First-principles data

Within r²SCAN, tetragonal CuIn<sub>4</sub>Rh<sub>3</sub> (space group I4/mmm) is found to have a hull distance of 77 meV per atom, a cohesive energy of 4.08 eV/atom, an electronic density of states at the Fermi level N(E<sub>F</sub>) of 0.42 per eV per atom, a Sommerfeld parameter γ from the bare DOS at E<sub>F</sub> of 8.00 mJ/(mol K²) and a crystal density of 10.45 g cm⁻³.
Within r2SCAN+rVV10, harmonic, rhombohedral Pt<sub>3</sub>Te<sub>8</sub> (space group R-3) is found to have a highest phonon frequency calculated with r2SCAN of 164 1/cm, a r2SCAN phonon entropy S<sub>ph</sub>(298 K) of 484 J/(mol K), a largest imaginary phonon frequency (r2SCAN, given as negative, 0 if none) of 0 1/cm, a square root of the one-axis MSD of tellurium atoms at 0 K calculated with the r²SCAN functional of 0.0382 Å, a r2SCAN Te-projected mean phonon frequency ⟨ω⟩ of 106 1/cm and a tellurium mean force constant ⟨F⟩ calculated with r2SCAN of 94 N/m.